DFT results

Compound	Space group	Theory	Average Bader volume of Ga [Å^3]	Average Bader volume of Si [Å^3]	Average Bader volume of Te [Å^3]
GaSiTe$_{3}$	C2/m	r2SCAN+rVV10	17.7	16.3	40.0